{"formula": "triclinic Sr₂Sc₂B₄O₁₁", "sg": "P1̄", "xc": "diffusion Monte Carlo on cohesion (with LDA's fixed nodes)", "cohesive energy by diffusion Monte Carlo [eV per atom]": 6.64}